Crystal; Space group; Theory; Result
tetragonal silver orthosilicate; P4₂/n, No. 86; DFT-r2SCAN; unit-cell volume (18 atoms) 261.5 Å³
Ca3Nb2O8; C2/m; PET-OMat-S (machine-learned potential); "unit-cell volume 396.7 Å³; number of atoms in the cell 26"
LiY3SiSe6S; P63; r2SCAN+rVV10; unit-cell volume (24 atoms) 531.8 Å³
cubic ZrSc₃Ru₄; Im3̄m, No. 229; DFT-PBEsol; "unit-cell volume 257.1 Å³; number of formula units Z 2"
monoclinic PbZn₃Se₂Te₂; Cm, No. 8; DFT (LDA); "unit-cell volume 375.9 Å³; number of formula units Z 2"
hexagonal Zr₅GaSb₃; P6₃/mcm, No. 193; DFT-r2SCAN; "unit-cell volume 380.2 Å³; number of formula units Z 2"
trirutile MgBi₂O₆; -; DFT-PBE; "unit-cell volume 246.1 Å³; number of atoms in the cell 18"
monoclinic In₂B₂N₂SbAs; Cm, No. 8; MS0; "unit-cell volume 257.8 Å³; number of atoms in the cell 16; volume per atom 16.11 Å³"
BaSe; R3m; PET-MAD-S 1.6 (machine-learned potential); "unit-cell volume (hexagonal axes) 437.5 Å³; number of atoms in the cell 12"
monoclinic SrZrSi₂O₇; C2, No. 5; MACE-MPA-0 (machine-learned potential); "unit-cell volume 295.1 Å³; number of atoms in the cell 22"
tetragonal cesium tetrafluoroaluminate; I4̄m2, No. 119; DFT-r2SCAN; "unit-cell volume (Z = 2) 229.3 Å³; volume per atom 19.11 Å³"
rhombohedral CaCd₇Al₄As₄S₈; R3m, No. 160; r2SCAN+rVV10; "unit-cell volume (hexagonal axes) 1760 Å³; number of formula units Z 3"